Computed values

With DFT-HSE06, we obtain for Rb3Ag3P2 (R-3m) a conventional cell volume (hexagonal axes) of 709.4 Å³ and a number of formula units Z of 3.

Calculations on tetragonal AuFeSc2 (P4/mmm) with DFT-r2SCAN yield a cell volume of 71.24 Å³ and a number of atoms in the cell of 4.

Calculations on rhombohedral FrIBrCl (R3m) with PET-MAD-S 1.6 (machine-learned potential) yield a volume of the unit cell (hexagonal axes, Z = 3) of 452.9 Å³.

Calculations on tetragonal Th2BaPN5 (I4/mcm) with DFT-r2SCAN yield a conventional cell volume (Z = 4) of 527.0 Å³.

With SevenNet-l3i5 (machine-learned potential), we obtain for Ce2SiGe (Pmn21) a conventional cell volume of 192.1 Å³ and a number of atoms in the cell of 8.

Calculations on orthorhombic V2WC3 (Amm2) with DFT-PBEsol yield a unit cell volume (Z = 2) of 113.7 Å³ and a volume per atom of 9.473 Å³.

With DFT-r2SCAN, we obtain for rhombohedral GaInNAs (R3m) a unit cell volume (hexagonal axes) of 227.3 Å³ and a number of formula units Z of 3.

Calculations on orthorhombic Ta2O5 (Cmmm) with PET-OMat-S+D3(BJ) (machine-learned potential) yield a volume of the unit cell of 196.0 Å³ and a number of atoms in the cell of 14.

With DFT-PBEsol, we obtain for trigonal Sr2PI (P-3m1) a cell volume of 135.8 Å³ and a number of atoms in the cell of 4.

With r2SCAN+D3(BJ), we obtain for monoclinic CdLiI3 (C2/m) a unit-cell volume (Z = 4) of 736.6 Å³.

Calculations on rhombohedral Au3K3Sb2 (R-3m) with DFT-PBE yield a cell volume (hexagonal axes) of 766.3 Å³ and a number of formula units Z of 3.

Calculations on monoclinic CdCaSi2O6 (C2/c) with PET-OMat-S (machine-learned potential) yield a unit cell volume of 510.3 Å³, a number of formula units Z of 4 and a volume per atom of 12.76 Å³.

With DFT-r2SCAN, we obtain for hexagonal InSc2N (P63/mmc) a cell volume of 137.1 Å³ and a number of formula units Z of 2.

Calculations on monoclinic PdMn5S8 (C2/m) with DFT-r2SCAN yield a unit cell volume of 523.3 Å³ and a number of atoms in the cell of 28.

With PET-OMat-S (machine-learned potential), we obtain for orthorhombic Cd2ZnSe3 (I212121) a conventional cell volume (Z = 4) of 591.8 Å³ and a volume per atom of 24.66 Å³.

Calculations on tetragonal Fe3RbF10 (I-42m) with PBE+U yield a cell volume V of 630.0 Å³ and a number of atoms in the cell of 56.

Calculations on rhombohedral Se (R-3) with HSE06+D3 yield a cell volume V (hexagonal axes, 18 atoms) of 533.5 Å³.

With DFT-PBEsol, we obtain for zincblende SiGe (F-43m) a unit-cell volume of 169.8 Å³ and a number of formula units Z of 4.

Calculations on hexagonal MgCN2 (P63/mmc) with DFT-r2SCAN yield a conventional cell volume of 86.39 Å³ and a number of atoms in the cell of 8.

With DFT-PBEsol, we obtain for monoclinic AlGaZnS2O2 (C2) a volume of the unit cell of 227.2 Å³ and a number of atoms in the cell of 14.

Calculations on LiAuO2 (Pmmm) with DFT-r2SCAN yield a unit cell volume of 49.60 Å³ and a number of atoms in the cell of 4.

Calculations on cubic NbGaBa2O6 (Fm-3m) with DFT-r2SCAN yield a volume of the conventional unit cell of 524.4 Å³, a number of formula units Z of 4 and a volume per atom of 13.11 Å³.

With DFT-PBEsol, we obtain for monoclinic Ga3AlHg2Se4Te4 (C2) a volume of the conventional unit cell of 798.6 Å³ and a number of formula units Z of 2.

Calculations on IrWO4 (I41md) with DFT-r2SCAN yield a volume of the conventional unit cell (Z = 4) of 268.6 Å³.